Compound & Space group & Case & Method & p-type Fermi surface complexity factor Nv*K* at 10²⁰ cm⁻³ and 300 K & Maximum p-type power factor at 300 K (τ = 10 fs) [μW/(cm K²)] & (S²σ)_max for hole doping along the highest-PF axis (CRTA, τ = 10 fs, T = 300 K) [μW/(cm K²)] & p-type PF_best/PF_worst at 300 K and the optimal doping for the best axis \\
\hline
CsInBiSb & Pc & temperature: 300, doping: 20 & r²SCAN & 1.6 & 5.8 & 11.0 & 379.2 \\